First-principles data

compound	symmetry	system	method	remark	result
InGaZnO4	P2/m	vacancy–lithium defect pair (V(Ga)–Li(Zn)), an ordered alloy	HSE06	the host may rearrange around Li_Zn–v_Ga(+1); Li_Zn–v_Ga can rearrange into a lower defect; another spin is within 0.1 eV	net magnetic moment of the defect with charge +1 1 Bohr magnetons
diamond cubic Si	Fd-3m	vacancy–phosphorus defect pair (V(Si)–P(Si))	HSE06	-	net magnetic moment of the defect with charge +1 0 Bohr magnetons; net magnetic moment of the defect with charge 0 1 Bohr magnetons